r2SCAN run on La2ZnGa3Al4 [P-4m2] finished: bare conduction-electron plasma energy Ep = 4.13 eV, minimum principal-axis bare plasma energy ħω_p,min = 3.55 eV, energy of the lowest plasmon mode = 13.49 eV, localized surface plasmon resonance quality factor −ε1/ε2 at 633 nm = 0.07, solar-weighted absorptance of an optically thick sample = 38 %, daylight transmission at 10 nm thickness = 17 %
r2SCAN run on MgPdPtIn [F-43m] finished: bare plasma frequency ωpl = 7.63 eV, RMS Fermi velocity = 10.3 ×10⁵ m/s, ρ0 × λ = 8.84 ×10⁻¹⁶ Ω m²
r2SCAN run on NbMo4Ni4P4 [I4/m] (remark: +3.62 eV and +2.79 eV on other faces) finished: r2SCAN-calculated ΔΔE_ads(C − O) = 3.09 eV
r2SCAN run on K2ScIO6 [R-3m] finished: calculated lowest direct bandgap = 2.71 eV, calculated energy gap including spin-orbit interaction = 2.71 eV
HSE12s run on Pd6CuGa5 [P2/m], (001) face, 6.1 Å film (remark: doubtful: it includes the strain energy of another functional's geometry) finished: surface energy per unit area = 1.1 J m⁻²
PBEsol run on TaWB [Cmcm] finished: E_form = -0.6 eV/atom
r2SCAN run on Ag2HgGeS2Se2 [Fmm2] (remark: doubtful: the gap is so narrow that the bands may be inverted) finished: hole eff. mass (directional harmonic avg.) = 0.141 m_e
PBEsol run on Co3PtCu5 [Fmm2] finished: E_form = 0.1 eV/atom
r2SCAN+U+rVV10 run on MnBr2·2H2O [C2/m] finished: avg. Bader charge (Mn) = 1.47 e, avg. Bader charge (O) = -1.26 e, avg. Bader charge (H) = 0.62 e, avg. Bader charge (Br) = -0.71 e
r2SCAN+U run on nickel rhodite (NiRh2O4) [I41md] finished: ΔE_hull = 50 meV per atom, volumetric mass density = 7.08 g/cm³
r2SCAN run on BaIn2 [Imma] finished: V/N = 33 Å³ per atom
r2SCAN run on TaPdPtCu [I-4m2] finished: imaginary part of the dielectric constant due to interband transitions at 3 eV = 23, imaginary part of the dielectric constant due to interband transitions at 5 eV = 12
r2SCAN shifted to the HSE06 gap run on NaRhSe2 [P-3m1] finished: calculated offset of the absorption onset above the band gap = 0.25 eV, lowest photon energy with direct absorption coefficient α_dir ≥ 10 μm⁻¹ = 2.07 eV, direct-transition absorption coefficient α(589 nm) = 18 per μm, ideal solar cell efficiency for a 0.5 μm thick absorber with direct absorption only = 22.2 %
r2SCAN+rVV10 run on beta-cadmium(II) hydroxide finished: E_form = -1.2 eV/atom; vs experimental value: formation enthalpy = -560.7 kJ/mol, or -1.162 eV/atom (298.15 K, precipitated)
vdW-DF-cx run on KSnH [P-1], In on the Sn site (InSn), 1 in 12 finished: total magnetic moment per cell = 1 μ_B, maximum local spin moment = 0.301 μ_B
r2SCAN+rVV10 run on Fm-3m Au(111) on Fm-3m PbF2(111), fit 3 finished: shortest interatomic distance across the interface = 2.66 angstrom, interfacial dipole = 0.274 eV
SevenNet-l3i5 (machine-learned potential) run on TiCoSi [Pnma], -1.6% biaxial strain in the (001) plane finished: energy relative to the unstrained structure = 4.886 meV per atom, mean in-plane stress σ∥ (positive = tensile) = -3.815 GPa
r2SCAN run on calcium silicon nitride (CaSiN2) [P21/c] finished: avg. Bader charge (Ca) = 1.53 e, avg. Bader charge (Si) = 3.15 e, avg. Bader charge (N) = -2.34 e
r2SCAN run on tetragonal spinel copper(II) chromite, (110) face, terminated by 2 O, with 2 Cr beneath and, on the other side, Cu-terminated, with 2 O beneath finished: average surface energy = 1.53 J m⁻², average isotropic surface stress (positive = tensile) = -1.5 N/m
r2SCAN run on GdYbCd2 [Fm-3m] finished: avg. Bader vol. (Gd) = 21.8 Å3, avg. Bader vol. (Yb) = 18.9 Å3, avg. Bader vol. (Cd) = 32.6 Å3
SevenNet-0+D3(BJ) (machine-learned potential) run on InAl2As2Bi [Pm] finished: V/N = 27 Å³ per atom
HSE06 run on Ba4InO2 [Ima2] finished: magnitude of the largest In magnetic moment within atomic spheres = 0.21 μ_B
r2SCAN run on Cs2TeF6 [P-3m1] finished: conduction-band effective mass parallel to the ab plane = 1.7 m_e, me* along c = 16 m_e
r2SCAN run on ordered Sn0.25Ge0.75Te [R3m], (0001) face finished: surface energy per unit area = 0.3 J m⁻²
r2SCAN+D4 run on BiSc2I2 [R-3m] finished: area-normalized exfoliation energy = 11.23 meV/Å^2
r2SCAN with HSE06 band edges run on GaAl3O6 [R-3], Si on Ga's site, in the growth that favours it most finished: defect formation enthalpy with the Fermi energy at midgap = 0.66 eV
r2SCAN run on orthorhombic SrTcO3, at 300 K finished: κ_lat (a axis) = 5.4 W/(m·K), lattice thermal conductivity along [010] = 4.4 W/(m·K), κL,c = 5.0 W/(m·K)
r2SCAN+rVV10 run on monoclinic Cu2SiS3, (010) face finished: surface energy per unit area = 0.7 J m⁻²
PET-MAD-S 1.6 (machine-learned potential) run on CaZn5S4Te2 [P3m1] finished: V/N = 24 Å³ per atom
r2SCAN run on Ba4Sm2Cu2O9 [P-4n2] finished: energy separation to the next valence band of the same spin = 0.00 eV
r2SCAN+rVV10 run on P42/mnm TiO2(100) on R-3c IrF3(11-20) finished: interfacial work of separation = 2.69 J m⁻², shortest interatomic distance across the interface = 1.98 angstrom, interfacial dipole = -0.948 eV
r2SCAN+rVV10 shifted to the HSE06 gap run on HgIn2ZrBr6 [R3] finished: refractive index perpendicular to the c axis at 589 nm = 2.38, index of refraction along c at a wavelength of 589 nm = 2.49